r²SCAN run on LaCoPdAs2 (P4/nmm) finished: Drude plasma energy ħΩ_p = 3.90 eV, RMS Fermi velocity = 5.04 ×10⁵ m/s, ρ0 × λ = 16.8 ×10⁻¹⁶ Ω m², lowest free-carrier plasma energy = 2.76 eV, largest intraband plasma frequency = 4.36 eV, figure of merit ρλ along the optimal transport axis = 13.2 ×10⁻¹⁶ Ω m²
r2SCAN+rVV10 run on P21/m HfTe3 (001) on top of Pbca ZnSb (001) (remark: this method failed a lab check: work of separation) finished: ideal work of separation (W_sep) = 0.377 J/m^2
r²SCAN run on Al3Ca3SbSi2O14 (P321), calculated at 300 K finished: a-axis lattice thermal conductivity = 1.7 W/m-K, lattice thermal conductivity along the b axis = 1.7 W/m-K, c-axis lattice thermal conductivity = 2.3 W/m-K
G₀W₀@r2SCAN run on IrNiB (Fdd2) finished: hot-electron lifetime at 2 eV (G0W0) = 6.3 fs, electron λ_inel (2 eV, G₀W₀) = 2.34 nm, electron λ_inel (5 eV, G₀W₀) = 0.9 nm, hot-hole lifetime at 2 eV (G0W0) = 1.5 fs, hot-hole inelastic mean free path λh at 2 eV from one-shot GW = 0.2 nm
HSE06+D3(BJ) run on Y6S3Te2Se4 (P1) (remark: doubtful: it includes the strain energy of another functional's geometry) finished: mixing energy relative to Y2SSe2 and Y2STe2 in the R3m structure = 14.62 meV/atom
r2SCAN with HSE06 band edges run on RbLaW2O8 (rubidium lanthanum tungstate) (C2/m), Mg-on-La substitution (Mg_La) finished: (3+/2+) thermodynamic transition level below the conduction band edge = 5.05 eV
PBEsol+D3(BJ) run on AuLaS2 (C2/m) (remark: doubtful: it includes the strain energy of another functional's geometry) finished: ΔEf = -1.28 eV per atom
SCAN+rVV10 run on Li2TiTeO6 (R3) finished: ΔEf = -2.29 eV per atom
r2SCAN+U run on Pu3TlO9 (P-1) finished: O spin moment magnitude (with SOC) = 0.11 Bohr magnetons, total ms (with SOC) = 6.64 μB per formula unit
HSE06+BSE run on CaF2 (calcium fluoride) (P63/mmc), under an applied pressure of 8 GPa finished: EB of the lowest-lying direct exciton = 1.079 eV, spectral position of the lowest-energy bright exciton = 7.570 eV, n at 589 nm including e–h interaction = 1.638 [measured: CaF2 (Fm-3m) at ambient pressure: exciton binding energy = 1 eV (single crystal, from exciton peak to conduction band bottom, spectra accuracy about 0.6 eV, X-ray emission/quantum yield spectra), refractive index = 1.43 (typical value)]
r²SCAN run on CoMnY2Si2 (P-4m2) finished: ε1 at 633 nm = 2.6, ε2 at 633 nm = 17
r²SCAN run on Ag5(AsO4)F2 (Amm2) finished: zz component of the As electric-field-gradient tensor in its principal axis system = 2.68 ×10²¹ V/m², ηQ(As) = 0.72, As quadrupolar coupling magnitude = 20.1 MHz, highest pure quadrupole resonance frequency of arsenic = 10.9 MHz, zz component of the F electric-field-gradient tensor in its principal axis system = -3.67 ×10²¹ V/m², ηQ(F) = 0.60